LaSc<sub>5</sub>In<sub>4</sub> (P4/mmm) | r2SCAN | formation energy: -0.4 eV/atom
Cs<sub>2</sub>SbCl<sub>4</sub>F<sub>2</sub> (P-1) | r²SCAN+rVV10 | E<sub>hull</sub>: 81 meV per atom | atomisation energy per atom: 3.30 eV/atom | mass per unit volume: 3.81 g/cm3 | ΔE<sub>f</sub> with SOC: -2.028 eV/atom